Simulation summary

tetragonal Ba2VInAl2S8 in P-42m, #111 | LDA (remark: another spin order may be lower) | net magnetic moment: 2.00 μB/formula unit
rhombohedral PtRuF6 in R-3, #148 | r²SCAN | total spin moment: 0.00 μB per formula unit
monoclinic Cs2LiNi3F12 in C2/m, #12 | PBE+U (remark: another spin order may be lower) | total magnetic moment: 1.01 μB per formula unit
tetragonal Zr2PtSb4 in P-4m2, #115 | r2SCAN+rVV10 | net magnetic moment: 0.00 μB per formula unit
rhombohedral KLaCdTe3 in R3m, #160 | r2SCAN+rVV10 | total spin moment: 0.00 μB/formula unit
KSrAg2Te4 in Cc | HSE06 | net magnetisation: 0.00 μB per formula unit
cubic iron orthoniobate (FeNbO4) in F-43m, #216 | PBE | net magnetisation: 0.00 μB per formula unit
cubic PuMg2 in Fd-3m, #227 | r²SCAN (remark: another spin order may be lower) | total spin moment: 6.30 μB per formula unit
SiSe in Pmma | r2SCAN+rVV10 | total spin moment: 0.00 μB per formula unit
monoclinic BaMnFeOSe2 in P2_1/m, #11 | r²SCAN | magnetic moment: 0.00 μB per formula unit
rhombohedral TaCrZn in R-3m, #166 | r²SCAN | magnetic moment: 0.43 μB/formula unit
tetragonal HgCd4O5 in I4/m, #87 | r2SCAN+rVV10 | total magnetic moment: 0.00 μB/formula unit
Cs3Cd2Cl7 in I4/mmm | r2SCAN+rVV10 | net moment per formula unit: 0.00 μB
monoclinic (C4H6O2)(Br2) in P2_1/c, #14 | r2SCAN+D4 | total spin moment: 0.00 μB/formula unit
NbCrPt5 in Amm2 | r²SCAN | net magnetic moment: 0.19 μB/formula unit
BeCdSn2Sb4 in I-42m | r2SCAN+rVV10 | magnetic moment: 0.00 μB per formula unit